First-principles data

When C14H8N2 (P21/c, no. 14) is calculated with r²SCAN+rVV10, the energy above hull (E_hull) is 190 meV atom⁻¹, the cohesive energy (E_coh) is 5.63 eV atom⁻¹ and the mass density is 1.52 g/cm^3.

When heideite (FeS4Ti2) is calculated with r²SCAN, the g(E_F) is 0.39 per eV per atom.

When Sr3Pd2Cu2Ge4 (Immm) is calculated with r²SCAN, the magnitude of the Cu quadrupole coupling constant is 30.7 MHz and the max. NQR freq. (Cu) is 16.1 MHz.

We ran r²SCAN+rVV10 on CsKTe5 (Cm, no. 8) and found that its b-axis hole mass m_h,b is 0.21 mₑ, its m* of holes at 12° from the normal to (001) is 0.47 mₑ and its valence-band hole effective mass at an angle of 12° to a is 0.89 mₑ.

When double perovskite Gd2O6TiZn (at 300 K) is calculated with r²SCAN, the lattice thermal conductivity κ_L of an individual 100 nm crystallite along the a axis is 2.6 W/mK, the lattice contribution to the thermal conductivity along b within one grain of size 100 nm is 2.4 W/mK and the intragranular κ_lat along the c axis (grain size 100 nm) is 2.6 W/mK.

We ran rVV10 on P substituting for S (next to 3 Mo) in TaMoSSe3 (P3m1) (1 in 6) and found that its D(E) averaged from about 0.4 eV below to about 0.4 eV above E_F is 0.471 states/eV per atom.

We ran MS-PBEl on the (110) surface of Zr4VN4 (I4/m) (9.8 Å film) (remark: doubtful: it includes the strain energy of another functional's geometry) and found that its surface energy is 2.51 J/m2.

When Pd2AsO4 (P-1) is calculated with r²SCAN, the PDOS(E_F) of palladium 4d orbitals per eV per atom of Pd is 0.50, the PDOS(E_F) of arsenic 4s orbitals per eV per atom of As is 0.010, the PDOS(E_F) of arsenic 4p orbitals per eV per atom of As is 0.044 and the PDOS(E_F) of oxygen 2p orbitals per eV per atom of O is 0.21.

When the (11-20) surface of Fe12GaSi3 (R-3m, no. 166) is calculated with r²SCAN, the WF is 4.73 eV.

When Ga11Mg17Pd (Cm, no. 8) is calculated with r²SCAN, the g(E_F) is 0.35 per eV per atom.

When BiZr3 (P4/mmm, no. 123) is calculated with r²SCAN, the bare Drude plasma energy is 4.04 eV, the first (lowest) plasmon energy is 16.37 eV, the plasmonic quality factor −ε_1/ε_2 at 633 nm is 0.02, the total solar absorptance of an opaque surface is 41 %, the VLT (10 nm film) is 23 % and the spectral extent of optical hyperbolicity is 0.00 eV.

When a Mg vacancy defect in olivine GeMg2O4 is calculated with the study of a defect (r²SCAN, against HSE06's band edges, with one trapped carrier's self-interaction removed), the energy of formation of the defect with the Fermi energy at the gap centre, in the growth limit that favours it is 2.83 eV.

When Rb3NbO4 (I4/mmm) is calculated with MACE-MPA-0 (machine-learned potential), the lowest optical-branch frequency at the BZ center (negative for an imaginary mode) is -500.8 cm^-1.

We ran r²SCAN+rVV10 on CuHO5STl (P21/m, no. 11) (remark: without LO-TO splitting) and found that its top zone-centre optical mode is 3660 cm^-1.

When RbTlMnBr4 (P21/m) is calculated with r²SCAN+U+rVV10, the largest on-site spin moment (sphere-integrated) is 4.38 μB.

When a neutral O vacancy defect in O6Ti3V (R3, no. 146) (O-rich) is calculated with r²SCAN, the formation energy E_f is 6.18 eV.